r²SCAN+D3(BJ) gives C<sub>7</sub>H<sub>4</sub>F<sub>2</sub>Se (No. 11) a calculated E<sub>g</sub> (direct) of 1.477 eV.